Within r2SCAN+rVV10, a-Ti-Nb-La-O (cation ratio Ti:Nb:La = 53:37:10) (remark: a learned potential made the glass) is found to have an ε∞ of 4.95 and a static dielectric constant κ of 31.1.

Within r2SCAN+rVV10, amorphous Si54K30P16 oxide (remark: a learned potential made the glass) is found to have an ε∞ of 2.17 and a static dielectric constant κ of 5.60.

amorphous Si64Al36 oxynitride with 55% N was studied in r2SCAN+rVV10 (remark: a learned potential made the glass), where its ε∞ equals 3.41 and its static dielectric constant κ equals 7.99.

a-Ta-Si-Hf-O (cation ratio Ta:Si:Hf = 44:31:25) was studied in r2SCAN+rVV10 (remark: a learned potential made the glass), where its ε∞ equals 3.54 and its static dielectric constant κ equals 14.4.

a-Hf15.2Zr14La9.8O36.6N24.4 was studied in r2SCAN+rVV10 (remark: a learned potential made the glass), where its ε∞ equals 5.63 and its static dielectric constant κ equals 27.1.

amorphous Si-doped Al2O3 (9 cation % Si) was studied in r2SCAN+rVV10 (remark: a learned potential made the glass), where its ε∞ equals 2.80 and its static dielectric constant κ equals 9.07.

Within r2SCAN+rVV10, a-Hf-Al-Y-La-O (cation ratio Hf:Al:Y:La = 51:20:15:14) (remark: a learned potential made the glass) is found to have an ε∞ of 3.95 and a static dielectric constant κ of 18.4.

Within r2SCAN+rVV10, amorphous Hf53Ta25Si22 oxide (remark: a learned potential made the glass) is found to have an ε∞ of 3.77 and a static dielectric constant κ of 14.1.

a-Hf-Lu-Al-O (cation ratio Hf:Lu:Al = 55:34:11) was studied in r2SCAN+rVV10 (remark: a learned potential made the glass), where its ε∞ equals 3.93 and its static dielectric constant κ equals 16.0.

Within r2SCAN+rVV10, amorphous As30Ge20Sb20Te30 (remark: a learned potential made the glass) is found to have an ε∞ of 20.5 and a static dielectric constant κ of 36.1.

Within r2SCAN+rVV10, a-Si32.3Ca8.1O33.4N26.2 (remark: a learned potential made the glass) is found to have an ε∞ of 3.12 and a static dielectric constant κ of 7.75.

Within r2SCAN+rVV10, amorphous Si39Ca37B24 oxide (remark: a learned potential made the glass) is found to have an ε∞ of 2.60 and a static dielectric constant κ of 7.96.

a-Al16.8B13.8Si12.5O29N27.9 was studied in r2SCAN+rVV10 (remark: a learned potential made the glass), where its ε∞ equals 3.30 and its static dielectric constant κ equals 8.19.

amorphous Si88Mg12 oxynitride with 59% N was studied in r2SCAN+rVV10 (remark: a learned potential made the glass), where its ε∞ equals 3.38 and its static dielectric constant κ equals 7.57.

Within r2SCAN+rVV10, a-(Si0.77Ti0.23)O2 (remark: a learned potential made the glass) is found to have an ε∞ of 2.51 and a static dielectric constant κ of 5.22.

a-Si-B-La-O (cation ratio Si:B:La = 70:15:15) was studied in r2SCAN+rVV10 (remark: a learned potential made the glass), where its ε∞ equals 2.49 and its static dielectric constant κ equals 6.07.

a-Si32.4Al9.1O18.7N39.8 was studied in r2SCAN+rVV10 (remark: a learned potential made the glass), where its ε∞ equals 3.54 and its static dielectric constant κ equals 7.88.

a-Hf-Al-Si-O (cation ratio Hf:Al:Si = 39:34:27) was studied in r2SCAN+rVV10 (remark: a learned potential made the glass), where its ε∞ equals 3.22 and its static dielectric constant κ equals 10.2.

Within r2SCAN+rVV10, a-Si-La-Ti-O (cation ratio Si:La:Ti = 55:25:20) (remark: a learned potential made the glass) is found to have an ε∞ of 3.15 and a static dielectric constant κ of 10.6.

Within r2SCAN+rVV10, a-Sn-In-Mg-O (cation ratio Sn:In:Mg = 49:34:17) (remark: a learned potential made the glass) is found to have an ε∞ of 4.13 and a static dielectric constant κ of 14.7.

Within r2SCAN+rVV10, a-B-Mg-O (cation ratio B:Mg = 53:47) (remark: a learned potential made the glass) is found to have an ε∞ of 2.52 and a static dielectric constant κ of 7.48.

Within r2SCAN+rVV10, a-Al-Hf-La-O (cation ratio Al:Hf:La = 67:17:16) (remark: a learned potential made the glass) is found to have an ε∞ of 3.32 and a static dielectric constant κ of 13.5.

Within r2SCAN+rVV10, a-Si-B-O (cation ratio Si:B = 63:37) (remark: a learned potential made the glass) is found to have an ε∞ of 2.11 and a static dielectric constant κ of 3.58.

amorphous Lu-doped Ta2O5 (7 cation % Lu) was studied in r2SCAN+rVV10 (remark: a learned potential made the glass), where its ε∞ equals 4.28 and its static dielectric constant κ equals 18.5.